- tetragonal Fr<sub>3</sub>GeF<sub>7</sub> [P4/mbm, #127]: DFT-r2SCAN volume 21.1 Å³/atom
- Na2La4Ta2S11O [P1]: DFT-PBEsol lowest optical phonon at the zone centre (negative if imaginary) 42.48 cm⁻¹, mean electronic relative permittivity 8.243, long-wavelength refractive index (mean over directions) 2.871
- trigonal Sr<sub>2</sub>CaBi<sub>2</sub> [P-3m1, #164], (10-11) face, top layer Sr, then Bi, from the bulk band edges: DFT-HSE06 surface ionization energy 2.70 eV
- monoclinic NaLi<sub>2</sub>La<sub>7</sub>Fe<sub>2</sub>O<sub>16</sub> [Cm, #8]: DFT-r2SCAN formation energy -3.01 eV/atom
- monoclinic Rb<sub>2</sub>Si<sub>2</sub>S<sub>5</sub> [C2/c, #15]: r²SCAN+rVV10 mean on site force constant (Rb) 29 N/m, mean on site force constant (Si) 322 N/m, mean on site force constant (S) 159 N/m
- monoclinic SrHg<sub>12</sub>Cd<sub>11</sub>O<sub>24</sub> [C2/m, #12]: r²SCANh formation energy -0.91 eV/atom
- triclinic Nd<sub>6</sub>TaO<sub>12</sub> [P-1, #2]: DFT-r2SCAN density 7.12 g/cm³, energy above competing phases 31 meV/atom
- monoclinic MnP<sub>2</sub>O<sub>6</sub> [C2/c, #15], for T = 300 K: r²SCAN+U median speed (heat carriers) 1.7 km/s